{"compound": "ZrTaS4", "space_group": "P2/m", "method": "r²SCAN+rVV10", "monolayer strain on release from the crystal [%]": 0.0, "interlayer distance in the bulk crystal [Å]": 5.90, "d_min (interlayer, atom to atom) [Å]": 3.49}
{"compound": "MgTi₈S₁₆", "space_group": "P-3m1, trigonal", "method": "r²SCAN+rVV10", "monolayer strain on release from the crystal [%]": 0.0, "interlayer distance in the bulk crystal [Å]": 11.85, "d_min (interlayer, atom to atom) [Å]": 3.50}